DFT results

NbV5Fe6 in Cmmm, #65 was studied in r2SCAN meta-GGA, where its Nb 4d partial density of states at the Fermi level per eV per Nb atom equals 1.06, its V 3d partial density of states at the Fermi level per eV per V atom equals 0.88 and its Fe 3d partial density of states at the Fermi level per eV per Fe atom equals 0.49.
Within r2SCAN meta-GGA, the Mössbauer signal from 99Ru nuclei in SrRuIrSi2 in I-4m2, #119 is found to have a chemical isomer shift of Ru relative to ruthenium metal of -0.38 mm/s, a Ru Mössbauer quadrupole coupling constant e²qQ of 0.25 mm/s, a principal EFG component V_zz at the Ru site of 3.24 ×10²¹ V/m² and an EFG asymmetry (Ru) of 0.00.
Within r2SCAN+rVV10, Cs2CoCrS4 in Fddd, #70 is found to have a net magnetic moment μ of 0.12 Bohr magnetons per atom.
Interstitial Mg in Lu3AlO6 in R-3 was studied in r2SCAN, against HSE06's band edges, where its donor ionisation energy (E_C − E_D) equals 1.24 eV and its ionisation energy of the defect's deepest level with respect to the closer band edge equals 1.24 eV.
Within r2SCAN+rVV10, amorphous Si71K29 oxide (remark: a learned potential made the glass) is found to have a density ρ of 2.24 g/cc.
Within r2SCAN+U, Ra2NbMoO6 in Fm-3m is found to have an electron DOS effective mass of 1.7 m0, an effective DOS N_c (T = 300 K) of 5.5e+19 cm⁻³, a splitting between the lowest CB and the next like-spin CB of 0.72 eV, a hole effective mass m_h* of 1.7 m0, a valence band DOS mass of 3.2 m0 and an effective valence band density of states (300 K) of 1.4e+20 cm⁻³.
A neutral Ti-on-Ir antisite in HfTiIr4Zn2 in P4/mmm (32-atom cell) was studied in r2SCAN+SOC, where its electronic density of states near the Fermi level (within about 0.4 eV) equals 0.333 states/eV per atom.
Within r2SCAN meta-GGA, HfPtSn in F-43m, #216 is found to have an energy above the convex hull of 0.0 meV per atom, a cohesive energy (E_coh) of 6.19 eV per atom, a density ρ of 12.81 g/cc and a DFT+SOC formation energy of -1.087 eV per atom.
Ir2ZnGe in Fm-3m, #225 was studied in MACE-MPA-0 (machine-learned potential), where its bulk modulus B_0 equals 232 GPa.
Interstitial Si diffusion in ZnTe (2+ charge state) was studied in HSE06 hybrid DFT (remark: this method missed its lab check), where its three-dimensional diffusion barrier equals 1.27 eV.
Within r2SCAN+rVV10, the InGaP2(001) [zincblende (100)]/ZnSiAs2(100) heterojunction, fit 4 (remark: not checked against measurements) is found to have a hole barrier from the film into the substrate of -0.24 eV and an electron barrier from the substrate into the film of -0.19 eV.
Within Meep, on r2SCAN, K2NiF4-type Ba2RuO4 is found to have a wire-grid polarizer extinction ratio at 365 nm of 8.3 dB and a wire grid polarizer transmission (365 nm) of 76 %.
Ti3Mo3Ge2Si in P-62m, #189 (uniaxial strain ε = +2% along [0001]) was studied in r2SCAN meta-GGA, where its a-axis lattice constant equals 6.957 Å, its unit-cell parameter c equals 3.339 Å, its density ρ equals 7.177 g/cc, its average nearest-neighbour interatomic distance equals 2.563 Å, its shortest center-to-vertex distance in the Ge coordination polyhedron equals 2.615 Å and its longest Ge–neighbour distance in the first coordination sphere equals 2.734 Å.
C6H4CuN2O10 in C2/c, #15 was studied in r2SCAN+U+rVV10, where its number of electrons in occupied 3d states per Cu atom equals 9.2, its occupied Cu 3d band center relative to the valence band maximum equals -3.28 eV, its number of electrons in occupied 2p states per C atom equals 2.2, its occupied C 2p band center relative to the valence band maximum equals -5.62 eV, its number of electrons in occupied 2p states per O atom equals 4.6 and its occupied O 2p band center relative to the valence band maximum equals -3.87 eV.
Within r2SCAN+rVV10, La4Ni3Sb8 in I-42m is found to have a Drude plasma frequency of 2.98 eV, a Fermi velocity v_F (rms) of 3.96 ×10⁵ m/s, a figure of merit ρ_0λ of 25.7 ×10⁻¹⁶ Ω m², a minimum unscreened plasma frequency of 1.19 eV, a maximum plasma frequency of 3.55 eV and a ρλ along the most favorable axis of 18.5 ×10⁻¹⁶ Ω m².
SrIr2O6 in Pnma was studied in r2SCAN meta-GGA, where its formation enthalpy equals -1.39 eV per atom.